Compound & Symmetry & System & Theory & Remark & Result \\
\hline
Hf3Si2 (hafnium silicide) & No. 127 & -2% biaxial strain parallel to (110) & MACE-MPA-0 (machine-learned potential) & - & softest optical mode frequency at q = 0 (negative if unstable) 86.16 cm-1 \\
CoNiGe2Si2 & R-3m & - & rev-vdW-DF2 & - & mean atomic volume 14.1 Å³/atom \\
C11H17N5O5 & C2 & - & r²SCAN+rVV10 & - & energy above the ground-state hull 239 meV atom⁻¹; cohesive energy 4.59 eV/atom; crystal density 1.56 g/cc \\
SrGa2Ge2O8 & P21/c & Mg on Ga's site, site 4e at 0.43 0.08 0.73, in the growth that favours it most & r²SCAN with HSE06 band edges & - & formation energy (EF = Eg/2) 1.43 eV \\
La2CrO2Se2 & No. 2 & - & r²SCAN shifted to the HSE06 gap & - & RI at 589 nm (vibration direction 41° from b) 2.47; refractive index at 589 nm at 45° to the c axis 2.73; refractive index at 589 nm in a direction 30° from the a axis 2.98 \\
hexagonal Si3N4 (0001) on a cubic AlP (111)A substrate & - & - & r²SCAN+rVV10 & - & separation work 2.94 J m-2; minimum distance across the interface d_min 1.83 Å; interfacial dipole 1.40 eV \\
Ruddlesden–Popper Sr3Ti2O7 & - & (001) surface plane & HSE06, with the vacuum from r²SCAN & - & surface IP (HSE06, most stable facet) 4.64 eV; E_vac − EC (HSE06) 1.20 eV \\
CsBe2I5 & C2 & - & GGA-PBEsol & - & computed Eg 3.87 eV \\
Fm-3m Ca(100) on Fm-3m CaS(100) & - & - & r²SCAN+rVV10 with HSE06 band edges & this method failed a lab check: a barrier's change between two metals on one substrate & Schottky barrier height for electrons 0.201 eV; Schottky barrier height for holes 3.19 eV \\
Zr4N5 (zirconium nitride) & No. 12 & - & r²SCAN & - & elastic stiffness C44 124 GPa; elastic stiffness C55 112 GPa; elastic stiffness C66 133 GPa; elastic stiffness C15 -13.9 GPa; elastic stiffness C25 -4.8 GPa; elastic stiffness C35 9.2 GPa \\
Ca3Cu2O5 (calcium copper oxide) & No. 71 & - & r²SCAN+U & - & heat of formation -2.31 eV/atom \\
ludwigite Ni5SnO4(BO3)2 & - & - & r²SCAN+U and HSE06 & - & optical dielectric constant 3.88; ε0 − ε∞ 4.58; refractive index (RI) 1.97; birefringence 0.054; sub-bandgap reflectance 0.107; αel 20.5 Å³ per formula unit \\
Na2SnCl6 (sodium tin chloride) & No. 14 & - & r²SCAN+rVV10 & - & electric field gradient Vzz at Na 0.41 ×10²¹ V/m²; Na-site field-gradient asymmetry parameter 0.60; absolute value of eQV_zz/h at the sodium nucleus 1.04 MHz; highest ν_NQR(Na) 0.549 MHz; electric field gradient Vzz at Sn 0.99 ×10²¹ V/m²; Sn-site field-gradient asymmetry parameter 0.92 \\
Ba4CaMn2MoO12 & No. 160 & - & r²SCAN+U & - & Weiss constant θ -63 K \\
intermetallic ZrPt9Ga2 & No. 123 & - & r²SCAN & - & PDOS(EF) of zirconium 4d orbitals per eV per atom of Zr 0.22; PDOS(EF) of platinum 5d orbitals per eV per atom of Pt 0.67; PDOS(EF) of gallium 4s orbitals per eV per atom of Ga 0.043; PDOS(EF) of gallium 4p orbitals per eV per atom of Ga 0.082 \\
RbBiMnI6 & P312 & - & r²SCAN with spin–orbit coupling & - & magnetocrystalline anisotropy K 0.033 MJ/m³; magneto-crystalline anisotropy energy E_MCA 0.082 meV per magnetic atom \\